DFT results

At the r2SCAN+rVV10 with HSE06 band edges level, CaTe(100) [Fm-3m] covered by LuNbO₄(010) [C2/c], coincidence cell 2 shows a valence offset (film less substrate) of -3.73 eV and a conduction offset (film less substrate) of -0.555 eV.

According to r2SCAN+rVV10 with HSE06 band edges, AlAs(110) [F-43m] covered by Sr₃P₄(110) [Fdd2] has a valence offset (film less substrate) of 0.54 eV and a conduction offset (film less substrate) of 0.06 eV.

At the r2SCAN+rVV10 with HSE06 band edges level, Immm RbO(011) on I-42d CuGaS2(110) shows a valence offset (film less substrate) of 1.22 eV and a conduction offset (film less substrate) of 2.54 eV.

According to r2SCAN+rVV10 with HSE06 band edges, R-3 CaSnF6(01-12) on Pn-3m Cu2O(111) has a valence offset (film less substrate) of -5.69 eV and a conduction offset (film less substrate) of 0.324 eV.

At the r2SCAN+rVV10 with HSE06 band edges level, La₂Si₂O₇(011) [P2₁/c] covered by NdScO₃(100) [Pnma] (remark: 4f levels left out) shows a valence offset (film less substrate) of 0.44 eV and a conduction offset (film less substrate) of -0.38 eV.

At the r2SCAN+rVV10 with HSE06 band edges level, C(111) [Fd-3m] covered by GeTe(100) [Fm-3m] shows a valence offset (film less substrate) of 1.07 eV and a conduction offset (film less substrate) of -3.96 eV.

At the r2SCAN+rVV10 with HSE06 band edges level, InGaSb₂(112) [P-4m2] [zincblende (110)] covered by GaSe(0001) [P6₃/mmc] shows a valence offset (film less substrate) of -0.879 eV and a conduction offset (film less substrate) of 0.802 eV.

At the r2SCAN+rVV10 with HSE06 band edges level, P-3m1 Pr2O2S(0001) on Fd-3m Si(111), fit 4 (remark: 4f levels left out) shows a valence offset (film less substrate) of -1.87 eV and a conduction offset (film less substrate) of 0.894 eV.

According to r2SCAN+rVV10 with HSE06 band edges, CaSnO₃(010) [Pnma] covered by MgAl₂O₄(100) [Fd-3m], coincidence cell 2 has a valence offset (film less substrate) of 0.239 eV and a conduction offset (film less substrate) of 3.30 eV.

According to r2SCAN+rVV10 with HSE06 band edges, GeO₂(10-11) [P3₁21] covered by Cs₂PtCl₆(100) [Fm-3m] has a valence offset (film less substrate) of 3.04 eV.

According to r2SCAN+rVV10 with HSE06 band edges, I-42d CdGeAs2(100) on Fd-3m Si(110) has a valence offset (film less substrate) of 0.220 eV and a conduction offset (film less substrate) of -0.441 eV.

At the r2SCAN+rVV10 with HSE06 band edges level, Sb₂S₃(100) [Pnma] covered by GaN(110) [F-43m] shows a valence offset (film less substrate) of -0.61 eV and a conduction offset (film less substrate) of 0.61 eV.

According to r2SCAN+rVV10 with HSE06 band edges, LaTaO₄(001) [P2₁/c] covered by YNiBi(110) [F-43m] has a valence offset (film less substrate) of 4.09 eV and a conduction offset (film less substrate) of -0.691 eV.

At the r2SCAN+rVV10 with HSE06 band edges level, P21/c La2SiO5(010) on Pnma GeS(100) shows a valence offset (film less substrate) of -2.42 eV and a conduction offset (film less substrate) of 2.13 eV.

According to r2SCAN+rVV10 with HSE06 band edges, AlP(110) [F-43m] covered by LiZnN(110) [F-43m] has a valence offset (film less substrate) of 0.0667 eV and a conduction offset (film less substrate) of -0.300 eV.

At the r2SCAN+rVV10 with HSE06 band edges level, P4/mmm Ca3BN3(110) on R-3c AlF3(0001) shows a valence offset (film less substrate) of 7.27 eV and a conduction offset (film less substrate) of -2.18 eV.

According to r2SCAN+rVV10, F-43m InSb(110) on F-43m CdTe(110) has a valence offset (film less substrate) of 0.65 eV. When the interface of InSb with CdTe is measured, the valence band offset is 0.87 eV (InSb's edge is the higher).

At the r2SCAN+rVV10 level, AgGaSe₂(101) [I-42d] covered by CuInSe₂(101) [I-42d] (remark: not checked against measurements) shows a valence offset (film less substrate) of 0.55 eV and a conduction offset (film less substrate) of -0.25 eV.

According to r2SCAN+rVV10 with HSE06 band edges, TiP₂S₆(100) [Fdd2] covered by AlGa₃N₄(010) [Cm] [wurtzite (11-20)] has a valence offset (film less substrate) of 0.09 eV and a conduction offset (film less substrate) of 1.50 eV.

At the r2SCAN+rVV10 with HSE06 band edges level, ScNbO₄(010) [P2/c] covered by SrZnF₄(101) [I4₁/a] shows a valence offset (film less substrate) of -1.25 eV and a conduction offset (film less substrate) of 1.27 eV.

According to r2SCAN+rVV10 with HSE06 band edges, Ge(110) [Fd-3m] covered by Ag₂SO₄(011) [Fddd] has a valence offset (film less substrate) of -2.18 eV and a conduction offset (film less substrate) of 0.314 eV.

At the r2SCAN+rVV10 with HSE06 band edges level, P42/nmc ZrO2(100) on F-43m YNiSb(110) shows a valence offset (film less substrate) of -4.55 eV and a conduction offset (film less substrate) of 0.739 eV.

At the r2SCAN+rVV10 with HSE06 band edges level, MoTe₂(0001) [P6₃/mmc] covered by Te₂O₅(10-1) [P2₁] shows a valence offset (film less substrate) of -2.88 eV and a conduction offset (film less substrate) of -0.754 eV.

According to r2SCAN+rVV10 with HSE06 band edges, Fm-3m PbS(110) on Fd-3m Bi2Sn2O7(110) has a valence offset (film less substrate) of 2.80 eV.